Simulation summary

| crystal | symmetry | method | energy relative to the R-3m structure [meV/atom] |
|---|---|---|---|
| BSe | P6₃/mmc | RPA@r2SCAN | 1283 |